Task: estimate the r2SCAN+rVV10 with HSE06 band edges result for Li on Cd's site in CdZnSe2 in Pmn21 (in the growth that favours it most).
Answer: formation energy with Fermi level at valence band top (charge +1) 1.25 eV, formation energy with Fermi level at valence band top (charge 0) 0.93 eV and formation energy with Fermi level at valence band top (charge -1) 1.00 eV

Q: What does r2SCAN with HSE06 band edges give for a Ta<sub>La</sub> center in lanthanum tantalate in Cmc2<sub>1</sub> (under the most favorable growth conditions for the defect) (remark: The perfect crystal gains by a distortion that a defect or a carrier set off in another calculation, so it is probably unstable at 0 K, and these numbers are for the undistorted form)?
A: The formation energy with Fermi level at valence band top (charge +2) is -7.01 eV and the formation energy with Fermi level at valence band top (charge +1) is -2.67 eV.

Task: estimate the r2SCAN+rVV10 with HSE06 band edges result for a V<sub>C</sub> center in C<sub>11</sub>H<sub>10</sub>O<sub>3</sub> in P2<sub>1</sub> (2a site (0.01, 0.0, 0.07), in equilibrium with the host's decomposition products) (remark: Its formation energy is below zero at every Fermi level, so either the crystal takes up this defect in bulk, or a competing phase that would limit it isn't listed).
Answer: formation energy with Fermi level at valence band top (charge +1) -0.17 eV and formation energy with Fermi level at valence band top (charge 0) -0.42 eV

Task: estimate the r2SCAN with HSE06 band edges result for an As<sub>Si</sub> center in 10H-silicon carbide in P3m1 (1c site (2/3, 1/3, 0.7), most favorable growth conditions for the defect).
Answer: formation energy with Fermi level at valence band top (charge +1) 0.12 eV and formation energy with Fermi level at valence band top (charge 0) 2.95 eV

Task: estimate the r2SCAN with HSE06 band edges result for a V<sub>S</sub> center in HfScCuS<sub>4</sub> in Imma (8i site at (0.24, 0.25, 0.01), under the growth conditions most favorable for the defect) (remark: further charges may be stable).
Answer: formation energy with Fermi level at valence band top (charge +2) 0.39 eV, formation energy with Fermi level at valence band top (charge +1) 1.26 eV and formation energy with Fermi level at valence band top (charge 0) 2.16 eV

Task: estimate the r2SCAN with HSE06 band edges result for a Tm<sub>Ca</sub> center in GaBiCa<sub>2</sub>O<sub>6</sub> in P2<sub>1</sub>/c (at the chemical potentials of the host's decomposition phases) (remark: further charges may be stable).
Answer: formation energy with Fermi level at valence band top (charge +1) -1.59 eV and formation energy with Fermi level at valence band top (charge 0) 1.14 eV

Task: estimate the r2SCAN+rVV10 with HSE06 band edges result for a Zn<sub>Se</sub> center in ZnMgSe<sub>2</sub> in I-42d (under the most favorable growth conditions for the defect) (remark: further charges may be stable).
Answer: formation energy with Fermi level at valence band top (charge -2) 9.49 eV

Task: estimate the r2SCAN with HSE06 band edges result for a Fe<sub>Cu</sub> center in Cu<sub>2</sub>CaO<sub>4</sub> in I4<sub>1</sub>/a (at the chemical potentials of the host's decomposition phases).
Answer: formation energy with Fermi level at valence band top (charge +1) -1.13 eV and formation energy with Fermi level at valence band top (charge 0) 0.49 eV

Q: What does r2SCAN with HSE06 band edges give for a V<sub>Y</sub> center in half-Heusler yttrium palladium bismuthide (under the most favorable growth conditions for the defect)?
A: The formation energy with Fermi level at valence band top (charge 0) is 1.21 eV, the formation energy with Fermi level at valence band top (charge -1) is 1.22 eV, the formation energy with Fermi level at valence band top (charge -2) is 1.25 eV and the formation energy with Fermi level at valence band top (charge -3) is 1.33 eV.

Task: estimate the r2SCAN with HSE06 band edges result for a Ga<sub>Al</sub> center in AlGaZn<sub>3</sub>Se<sub>6</sub> in R3 (under the most favorable growth conditions for the defect).
Answer: formation energy with Fermi level at valence band top (charge +1) -0.07 eV, formation energy with Fermi level at valence band top (charge 0) 0.01 eV, formation energy with Fermi level at valence band top (charge -1) 2.97 eV and formation energy with Fermi level at valence band top (charge -2) 5.96 eV

Task: estimate the r2SCAN with HSE06 band edges result for a V<sub>O</sub> center in polonium dioxide in Fm-3m (under the most favorable growth conditions for the defect).
Answer: formation energy with Fermi level at valence band top (charge +2) -2.81 eV and formation energy with Fermi level at valence band top (charge 0) 1.73 eV

Q: What does r2SCAN with HSE06 band edges give for a Ge<sub>Na</sub> center in Na<sub>8</sub>GeAs<sub>4</sub> in Fd-3m (48f (0.4, 0.12, 0.12), growth conditions giving the lowest defect formation energy)?
A: The formation energy with Fermi level at valence band top (charge +1) is -0.21 eV and the formation energy with Fermi level at valence band top (charge 0) is 0.47 eV.

Q: What does r2SCAN with HSE06 band edges give for Cl on O's site in AgI3O8 in Pnc2 (site 4c at 0.08 0.25 0.41, in equilibrium with the phases into which the crystal would decompose)?
A: The formation energy with Fermi level at valence band top (charge +1) is 0.25 eV, the formation energy with Fermi level at valence band top (charge 0) is 2.31 eV and the formation energy with Fermi level at valence band top (charge -1) is 4.12 eV.

Task: estimate the r2SCAN+rVV10 with HSE06 band edges result for a V<sub>Ge</sub> center in RhGeTe<sub>3</sub> in R-3 (under the most favorable growth conditions for the defect) (remark: further charges may be stable).
Answer: formation energy with Fermi level at valence band top (charge -2) 1.21 eV

Task: estimate the r2SCAN+rVV10 with HSE06 band edges result for a Se<sub>S</sub> center in tungsten sulfoselenide in P-6m2 (under the most favorable growth conditions for the defect).
Answer: formation energy with Fermi level at valence band top (charge 0) -0.05 eV and formation energy with Fermi level at valence band top (charge -1) 1.77 eV

Q: What does r2SCAN with HSE06 band edges give for a Sb<sub>Zn</sub> center in indium gallium zinc oxide in R3m (under the most favorable growth conditions for the defect) (remark: further charges may be stable)?
A: The formation energy with Fermi level at valence band top (charge +3) is -5.56 eV, the formation energy with Fermi level at valence band top (charge +2) is -3.34 eV and the formation energy with Fermi level at valence band top (charge +1) is -1.14 eV.

Task: estimate the r2SCAN+rVV10 with HSE06 band edges result for a vanadium-for-Si substitution in Ba<sub>2</sub>SiSe<sub>4</sub> in P2<sub>1</sub>/m (under the most favorable growth conditions for the defect).
Answer: formation energy with Fermi level at valence band top (charge +1) -1.25 eV, formation energy with Fermi level at valence band top (charge 0) -0.04 eV, formation energy with Fermi level at valence band top (charge -1) 1.66 eV, formation energy with Fermi level at valence band top (charge -2) 4.64 eV and formation energy with Fermi level at valence band top (charge -3) 8.46 eV

Q: What does r2SCAN+rVV10 with HSE06 band edges give for Se vacancy in AgScP2Se6 in P-31c (in the growth that favours it most) (remark: further charges may be stable)?
A: The formation energy with Fermi level at valence band top (charge 0) is 1.01 eV.

Q: What does r2SCAN with HSE06 band edges give for Al on Zn's site in 4H-ZnS in P63mc (site 2a at 0 0 0, in the growth that favours it most)?
A: The formation energy with Fermi level at valence band top (charge +1) is -2.00 eV, the formation energy with Fermi level at valence band top (charge 0) is 1.37 eV and the formation energy with Fermi level at valence band top (charge -1) is 5.17 eV.

Task: estimate the r2SCAN+rVV10 with HSE06 band edges result for a vanadium-for-Sc substitution in InScS<sub>3</sub> in Cmc2<sub>1</sub> (under the most favorable growth conditions for the defect).
Answer: formation energy with Fermi level at valence band top (charge +2) 0.36 eV, formation energy with Fermi level at valence band top (charge +1) 0.16 eV, formation energy with Fermi level at valence band top (charge 0) 0.45 eV, formation energy with Fermi level at valence band top (charge -1) 1.92 eV and formation energy with Fermi level at valence band top (charge -2) 4.92 eV

Q: What does r2SCAN with HSE06 band edges give for a F<sub>O</sub> center in tuite (TCP) (6c site (0, 0, 0.32), most favorable growth conditions for this defect)?
A: The formation energy with Fermi level at valence band top (charge +1) is -1.42 eV, the formation energy with Fermi level at valence band top (charge 0) is 4.27 eV and the formation energy with Fermi level at valence band top (charge -1) is 8.59 eV.

Task: estimate the r2SCAN with HSE06 band edges result for a V<sub>In</sub> center in Al<sub>2</sub>InP<sub>3</sub> in Cc (under the most favorable growth conditions for the defect) (remark: further charges may be stable).
Answer: formation energy with Fermi level at valence band top (charge +1) 2.25 eV, formation energy with Fermi level at valence band top (charge 0) 3.98 eV, formation energy with Fermi level at valence band top (charge -1) 4.83 eV, formation energy with Fermi level at valence band top (charge -2) 6.13 eV and formation energy with Fermi level at valence band top (charge -3) 7.82 eV

Q: What does r2SCAN with HSE06 band edges give for a Tm<sub>Zn</sub> center in ZnMg<sub>3</sub>S<sub>4</sub> in P-43m (under the most favorable growth conditions for the defect) (remark: further charges may be stable)?
A: The formation energy with Fermi level at valence band top (charge +1) is -1.53 eV, the formation energy with Fermi level at valence band top (charge 0) is 2.07 eV and the formation energy with Fermi level at valence band top (charge -1) is 6.74 eV.

Q: What does r2SCAN with HSE06 band edges give for a F<sub>Te</sub> center in Zn<sub>8</sub>TeSe<sub>7</sub> in F-43m (under the most favorable growth conditions for the defect)?
A: The formation energy with Fermi level at valence band top (charge +1) is -0.20 eV and the formation energy with Fermi level at valence band top (charge -1) is 3.31 eV.